Calculated properties

Within r²SCAN+U, KCu₄(AsO₄)₃ in C2/c, monoclinic is found to have a cell volume per atom of 12.4 Å³ per atom. Ni₂Pt₃ in P-1, triclinic was studied in r2SCAN, where its net magnetic moment μ equals 0.58 μB/atom. Rb2KNaO2 in Ibam was studied in HSE06, where its calculated direct band gap equals 3.21 eV and its calculated electronic band gap Eg with SOC included equals 3.21 eV. TiNi₁₅Si₄ in P4/mmm, tetragonal was studied in r2SCAN, where its electron occupation of the 3d subshell per titanium atom equals 3.0, its Ti 3d-band center vs. EF (occupied states) equals -2.87 eV, its electron occupation of the 3d subshell per nickel atom equals 8.9, its Ni 3d-band center vs. EF (occupied states) equals -2.17 eV, its electron occupation of the 3p subshell per silicon atom equals 3.0 and its Si 3p-band center vs. EF (occupied states) equals -5.12 eV. Sr3Au2Ga4 in C2/m was studied in r2SCAN, where its absorption cross section per particle volume (C_abs/V) for a small sphere immersed in water, 400 to 700 nm equals 33 μm²/μm³ and its absorption cross section per particle volume (C_abs/V) for a small sphere immersed in water, 700 to 1350 nm equals 7.2 μm²/μm³. Within r2SCAN, the (100) surface of RbH2PO3 in P21/c (ending in H over P, O, RbO and O) is found to have a perpendicular relaxation of the outermost hydrogen atoms away from the slab's central plane of 0.39 Å. Ta₂NbMoB₄ in Amm2, orthorhombic was studied in r2SCAN, where its size of the Nb NMR quadrupolar coupling CQ equals 17.2 MHz, its position of the highest-frequency peak in the niobium NQR spectrum equals 2.84 MHz, its main component Vzz of the EFG tensor at Mo equals 4.45 ×10²¹ V/m², its EFG asymmetry parameter η at the Mo site equals 0.06, its size of the Mo NMR quadrupolar coupling CQ equals 2.37 MHz and its position of the highest-frequency peak in the molybdenum NQR spectrum equals 0.710 MHz. Bi₂NiO₆ in Pnnm, orthorhombic was studied in r²SCAN+U, where its bulk modulus B0 equals 107 GPa. Within r²SCAN shifted to the HSE06 gap + spin-orbit coupling, Tl₂ZnI₄ in P2₁, monoclinic is found to have a long-wavelength refractive index of 2.27, a high-frequency dielectric constant ε∞ of 5.15, a refractive index at 589 nm of 2.43, a birefringence in the long-wavelength limit of 0.068, a refractive-index anisotropy at 589 nm of 0.086 and an Abbe number Vd of 9.7. C₁₄H₁₄BrNO in P-1, triclinic was studied in r²SCAN+rVV10, where its distance to the convex hull equals 166 meV/atom, its cohesion energy equals 4.97 eV per atom and its density ρ equals 1.63 g/cm³. Within r2SCAN, CaAlAs in Pnma, orthorhombic is found to have a mean Bader charge on calcium atoms of 1.43 e, a mean Bader charge on aluminum atoms of 0.66 e and a mean Bader charge on arsenic atoms of -2.09 e. SrCaCuO2Br2 in I4mm was studied in r²SCAN+rVV10, where its distance to the convex hull equals 7 meV/atom, its cohesion energy equals 4.64 eV per atom and its density ρ equals 4.82 g/cm³. CsSr₂PaO₅ in Immm, orthorhombic was studied in r2SCAN, where its electron occupation of the 2p subshell per oxygen atom equals 5.0 and its occupied O 2p band center relative to the valence band maximum equals -1.45 eV. BaCoPuO₅ in C2/c, monoclinic was studied in r²SCAN+U, where its unsigned on-site spin magnetic moment (Co, w/ SOC) equals 2.43 μB, its unsigned on-site spin magnetic moment (Pu, w/ SOC) equals 2.05 μB and its net spin magnetisation including spin-orbit coupling equals 4.88 μB per formula unit. Fe₂CoMn₃ in P2/m, monoclinic (-1.5% (010) biaxial strain) was studied in PBEsol, where its cell volume per atom equals 10.0 Å³ per atom. bilayer NiTeSe was studied in r²SCAN+rVV10, where its out-of-plane interlayer force constant per unit area equals 125 GPa/nm, its ks equals 24.8 GPa/nm and its spacing between the closest atomic planes of the two layers equals 2.58 Å. the Ir (100)/Pd (100) interface, lattice match 3 was studied in r²SCAN+rVV10, where its work of interfacial separation equals 5.50 J m⁻², its smallest cross-interface atomic separation equals 2.73 Å and its ΔΦ (Ir relative to Pd) equals 0.539 eV. Within HSE06, Li2PtI6 in R-3 is found to have a calculated direct band gap of 2.10 eV, a calculated electronic band gap Eg with SOC included of 1.43 eV and a calculated spin-orbit-corrected direct band-gap energy of 1.80 eV. Within TASK, chalcopyrite copper gallium ditelluride (under uniaxial strain of +3% in the [100] direction, other dimensions fixed) is found to have an effective mass of electrons of 0.10 m_e. Within r2SCAN, V₃Se₄ in P-1, triclinic (+1.5% strain applied along the [001] axis) (remark: doubtful: it relaxed to a cell whose proportions differ from the given one's by over 8%) is found to have a largest local spin magnetic moment μ_spin of 2.369 μB, an E_strained − E_unstrained of 1.298 meV/atom and a uniaxial stress σ (positive in tension) of 1.492 GPa. Within r2SCAN, AgIr₅S₈ in F-43m, cubic is found to have a logarithmic derivative of the magnetic moment with respect to volume of 0.14 and a bulk modulus of 133 GPa. potassium hexafluoroniobate(V) in P4₂/mcm, tetragonal was studied in r²SCAN + spin-orbit coupling, where its valence-band spin splitting Δv equals 0.00 meV, its α (VB spin splitting) equals 0.00 eV Å, its energy separation of the spin-split conduction bands equals 0.00 meV and its conduction-band spin-splitting constant α equals 0.00 eV Å. NbZn₂Ga in P4/mmm, tetragonal (under uniaxial strain of -2.25% in the [100] direction, other dimensions fixed) was studied in PET-OMat-S (machine-learned potential), where its minimum optical phonon frequency ω_min at the Γ point (imaginary modes negative) equals 142.5 cm^-1. Within r²SCAN+rVV10, the NbSeS homobilayer (remark: this method failed a lab check: work of separation) is found to have an interlayer separation energy of 0.392 J m⁻².